First-principles data

BaCa2Sb2 in P-3m1 was studied in PET-OMAD-S (machine-learned potential), where its entropy at 298.15 K equals 217.80 J/(mol K).
hexagonal TiZrB4 in P6/mmm was studied in DFT-r2SCAN, where its entropy at 298.15 K equals 63.66 J/(mol K).
Within PET-OMAD-S (machine-learned potential), trigonal Ga2BP3 in P3m1 is found to have an entropy at 298.15 K of 131.76 J/(mol K).
trigonal tellurium (Te) in P3_121 (at a pressure of 0.5 GPa) was studied in DFT-r2SCAN, where its entropy at 298.15 K equals 49.78 J/(mol K). In experiments on Te (hexagonal, P3121) at ambient pressure, the standard entropy is 11.88 cal/(mol K).